Calculated properties

Compound & Functional & Result \\
\hline
tetragonal TaO$_2$(110) on a trigonal Te(10$\bar{1}$0) substrate & r2SCAN+rVV10 & shortest distance across 2.70 Å; interface dipole -0.79 eV \\
cubic Fe(100) on a tetragonal GeO$_2$(100) substrate & r2SCAN+rVV10 & shortest distance across 1.94 Å; interface dipole -1.87 eV \\
D88 Ti$_5$Si$_3$(0001) on a rhombohedral Bi$_2$Te$_3$(0001) substrate & r2SCAN+rVV10 & shortest distance across 2.61 Å \\
rhombohedral Y$_2$C(0001) on a cubic ZnTe(110) substrate & r2SCAN+rVV10 & shortest distance across 2.90 Å; interface dipole -0.27 eV \\
P21/m ZrTe3(10-1) on Fd-3m ZnAl2O4(110), fit 4 & r2SCAN+rVV10 & shortest distance across 2.11 Å; interface dipole 0.212 eV \\
Pm-3m LuMg(100) on F-43m GaAs(100) & r2SCAN+rVV10 & shortest distance across 2.66 Å; interface dipole -1.88 eV \\
orthorhombic Ag$_3$Sn(021) on a monoclinic B$_4$C(010) substrate & r2SCAN+rVV10 & shortest distance across 2.22 Å \\
I4/mcm CuAl2(110) on P4/nmm CaHI(001) & r2SCAN+rVV10 & shortest distance across 3.15 Å; interface dipole 0.68 eV \\
hexagonal C(0001) on a tetragonal TeO$_2$(100) substrate & r2SCAN+rVV10 & shortest distance across 3.33 Å; interface dipole -0.19 eV \\
cubic ZrRu(110) on an orthorhombic SrSi$_6$N$_8$(100) substrate & r2SCAN+rVV10 & shortest distance across 2.10 Å; interface dipole -0.20 eV \\
cubic ScPd$_3$(100) on a tetragonal AlInAs$_2$(100) [zincblende (110)] substrate & r2SCAN+rVV10 & shortest distance across 2.45 Å; interface dipole 0.06 eV \\
TaN(10$\bar{1}$1) (P$\bar{6}$2m) on a tetragonal CuBSe$_2$(101) substrate & r2SCAN+rVV10 & shortest distance across 1.91 Å; interface dipole -0.55 eV \\
tetragonal NbP(103) on a tetragonal PrSF(001) substrate & r2SCAN+rVV10 & shortest distance across 2.21 Å; interface dipole 0.20 eV \\
hexagonal MgB$_2$(10$\bar{1}$1) on a cubic CaF$_2$(110) substrate & r2SCAN+rVV10 & shortest distance across 2.00 Å; interface dipole 1.43 eV \\
Pmmn Cu3Al(001) on P63/mmc AgCoO2(0001) & r2SCAN+rVV10 & shortest distance across 2.55 Å; interface dipole 0.47 eV \\
orthorhombic TiSi(001) on a tetragonal InGaP$_2$(100) [zincblende (110)] substrate & r2SCAN+rVV10 & shortest distance across 2.25 Å; interface dipole -0.80 eV \\
tetragonal SrMoO$_4$(001) on a rhombohedral LaAlO$_3$(01$\bar{1}$2) substrate & r2SCAN+rVV10 & shortest distance across 2.38 Å \\
P4/mmm MnIr(112) on Pnnm PtO2(010) & r2SCAN+rVV10 & shortest distance across 1.86 Å; interface dipole -3.20 eV \\
orthorhombic perovskite SrNbO$_3$(100) on a cubic CdTe(110) substrate & r2SCAN+rVV10 & shortest distance across 2.83 Å; interface dipole -2.31 eV \\
D8m W$_5$Si$_3$(100) on a ferroelectric orthorhombic HfO$_2$(100) substrate & r2SCAN+rVV10 & shortest distance across 1.99 Å; interface dipole -0.03 eV \\
cubic SiC$_2$N$_4$(110) on a B1 NaI(100) substrate & r2SCAN+rVV10 & shortest distance across 2.38 Å \\
hexagonal V$_2$AlC(0001) on a trigonal La$_2$O$_3$(0001) substrate & r2SCAN+rVV10 & shortest distance across 2.03 Å; interface dipole 2.91 eV \\
tetragonal TaTe$_4$(100) on an orthorhombic CaSc$_2$O$_4$(001) substrate & r2SCAN+rVV10 & shortest distance across 2.14 Å; interface dipole 0.64 eV \\
cubic Ir(100) on a hexagonal GaN(11$\bar{2}$0) substrate & r2SCAN+rVV10 & shortest distance across 2.12 Å; interface dipole 0.837 eV \\